DFT results

ordered In₀.₅Ga₀.₅Se [R3m]
functional: PBE+D3(BJ)
cell volume V (hexagonal axes, 12 atoms): 320.5 Å³

Y₂AgAl₇ [P4̄m2]
functional: DFT-r2SCAN
volume of the conventional unit cell (Z = 1): 196.5 Å³

CdSc2Te4 [I-4]
functional: DFT (LDA)
unit cell volume (14 atoms): 468.7 Å³

La₂SbO₂ [I4/mmm]
functional: DFT-PBEsol
conventional cell volume: 222.2 Å³
number of formula units Z: 2
volume per atom: 22.22 Å³